Calculated properties

Calculations on arsenopyrite-type iridium pernitride (T = 600 K) with DFT-r2SCAN yield a κph ∥ a of 45 W/(m·K), a lattice thermal conductivity κl in the b direction of 57 W/(m·K) and a lattice thermal conductivity along the c axis of 49 W/(m·K).